Calculated properties

Formula; Symmetry; Case; Functional; Remark; Result
Y2AuSn; P2_1/m, #11; -; r2SCAN; -; "permittivity at 633 nm (ε1) -1.1; permittivity at 633 nm (ε2) 18"
C10H18N2O3; P2_1, #4; -; r2SCAN+rVV10; -; volume 8.1 Å³ per atom
ordered CaIr2Sn0.5Ge1.5; P-4m2, #115; -; r2SCAN; -; "elastic constant (C11) 182 GPa; elastic constant (C12) 118 GPa; elastic constant (C13) 120 GPa; elastic constant (C33) 205 GPa; elastic constant (C44) 42.4 GPa; elastic constant (C66) 63.3 GPa"
glaserite-type K1.5Na0.5SeO4; P-3m1, #164; -; r2SCAN+rVV10; -; calculated band gap 4.70 eV
yttrium metaborate; Ibam, #72; Zr dopant on an Y site (ZrY); r2SCAN with HSE06 band edges; -; emission width at 300 K (hole capture at charge 0) 0.73 eV
AlTiO3; P1, #1; -; r2SCAN+U; -; "electron mass (at 14° from the normal to the bc plane) 1.7 m_e; electron mass (at 3° from b) 5.4 m_e; electron mass (at 3° from the normal to the ab plane) 34 m_e"
NaV2Br6; C2/m, #12; -; r2SCAN+U+rVV10; -; "permittivity at 633 nm (ε1) 4.0; permittivity at 633 nm (ε2) 0.55"
BaV2(P2O7)2; P-1; -; r2SCAN+U; -; calculated least direct gap 1.60 eV
Mg3In8; C2/m, #12; -; r2SCAN; metallic, and in good metals electrons carry most of the heat; "bulk over shear modulus 4.75; longitudinal sound speed 3.05 km/s; transverse sound speed 1.24 km/s; mean sound speed 1.40 km/s; Debye temperature 144 K; minimum lattice thermal conductivity 0.37 W/(m K)"
MnPdPt2; I4/mmm, #139; -; r2SCAN + spin-orbit coupling; -; "magnetic anisotropy constant 8.08 MJ/m³; magnetic anisotropy energy 3.0 meV per magnetic atom"
Co(VO)2(PO4)2; P2_1/c, #14; at 300 K; r2SCAN+U; -; "lattice thermal conductivity 4.5 W/(m K); isotopically pure lattice thermal conductivity 4.5 W/(m K); lattice thermal conductivity in 100 nm grains 3.3 W/(m K); lattice thermal diffusivity 1.8 mm²/s; isochoric heat capacity 2.44 MJ/(m³ K); heat capacity weighted anharmonic linewidth percent of frequency 1.9"
KFeVS3; P21/m; -; r2SCAN; -; electron effective mass 5.30 electron masses
Cd4Zn3S6Se; R3m, #160; -0.5% biaxial strain in the (0001) plane; PBEsol; -; calculated band gap 0.65 eV
Rb3Pr3P4S16; P-1; Rb on Pr's site, site 2i at 0.26 0.72 0.26; r2SCAN+rVV10 with HSE06 band edges; -; "zero phonon line (electron capture at charge -1) 2.00 eV; relaxation energy (electron capture at charge -1) 0.70 eV; mean phonon energy (electron capture at charge -1) 39 meV; lower bound on the Huang Rhys factor (electron capture at charge -1) 17.6; classical barrier to nonradiative capture (electron capture at charge -1) 0.62 eV; emission peak if radiative (electron capture at charge -1) 1.31 eV"
Y2Fe2B2CN; P4mm, #99; -; r2SCAN; -; "states at the Fermi level per eV per atom of its element (Y 4d) 0.17; states at the Fermi level per eV per atom of its element (Fe 3d) 0.50; states at the Fermi level per eV per atom of its element (B 2p) 0.15; states at the Fermi level per eV per atom of its element (C 2p) 0.18; states at the Fermi level per eV per atom of its element (N 2p) 0.064"
antimony(V) chloride; P6_3/mmc, #194; at 1 GPa; HSE06+D3; doubtful; hole mass (harmonic mean over directions) 3.676 m_e